Ta2Pt [Fmmm] / DFT (r2SCAN) / R at λ = 450 nm 58 % / R at λ = 550 nm 57 % / R at λ = 633 nm 57 % / R at λ = 650 nm 57 %
hcp Ag / DFT (r2SCAN) / R at λ = 450 nm 89 % / R at λ = 550 nm 92 % / R at λ = 633 nm 93 % / R at λ = 650 nm 93 %
Sr2Rh5Si4 [Fmmm, No. 69] / DFT (r2SCAN) / R at λ = 450 nm 42 % / R at λ = 550 nm 50 % / R at λ = 633 nm 51 % / R at λ = 650 nm 51 %
BaEu2PtO5 [P-4b2] / DFT (r2SCAN) / R at λ = 450 nm 14 % / R at λ = 550 nm 14 % / R at λ = 633 nm 14 % / R at λ = 650 nm 13 %
MnPd6As [P4/mmm, No. 123] / DFT (r2SCAN) / R at λ = 450 nm 63 % / R at λ = 550 nm 63 % / R at λ = 633 nm 61 % / R at λ = 650 nm 61 %
NiRhTe4 [C2/m] / r²SCAN+rVV10 / R at λ = 450 nm 57 % / R at λ = 550 nm 58 % / R at λ = 633 nm 60 % / R at λ = 650 nm 61 %
TiCu9 [C2/m, No. 12] / DFT (r2SCAN) / R at λ = 450 nm 64 % / R at λ = 550 nm 67 % / R at λ = 633 nm 64 % / R at λ = 650 nm 64 %
Sr2Pd6SiSb [C2/m, No. 12] / DFT (r2SCAN) / R at λ = 450 nm 51 % / R at λ = 550 nm 50 % / R at λ = 633 nm 50 % / R at λ = 650 nm 50 %
Ni2IrInB [P4/mmm, No. 123] / DFT (r2SCAN) / R at λ = 450 nm 40 % / R at λ = 550 nm 51 % / R at λ = 633 nm 55 % / R at λ = 650 nm 55 %
Ru2TaSn [I4/mmm] / DFT (r2SCAN) / R at λ = 450 nm 57 % / R at λ = 550 nm 52 % / R at λ = 633 nm 50 % / R at λ = 650 nm 50 %
AgAl2 [P-3m1, No. 164] / DFT (r2SCAN) / R at λ = 450 nm 79 % / R at λ = 550 nm 75 % / R at λ = 633 nm 80 % / R at λ = 650 nm 80 %
ScMoN2 [R-3m, No. 166] / DFT (r2SCAN) / R at λ = 450 nm 46 % / R at λ = 550 nm 46 % / R at λ = 633 nm 53 % / R at λ = 650 nm 54 %